Computed values

cubic Mg3ZnSe4 (P-43m) was studied in r²SCAN, where its CBM shift per unit temperature at 300 K excluding lattice expansion equals -0.28 meV/K, its fixed-lattice zero-point renormalisation of the conduction band edge equals -46 meV and its CBM renormalization at 300 K without thermal expansion equals -108 meV.
orthorhombic Cu3NbSe2S2 (Cmm2) was studied in r²SCAN, where its valence band edge slope dE_v/dT at 300 K with fixed lattice parameters equals 0.08 meV/K, its zero-point shift ΔE_VBM without lattice expansion equals 12 meV and its valence band edge shift at 300 K (fixed lattice) equals 29 meV.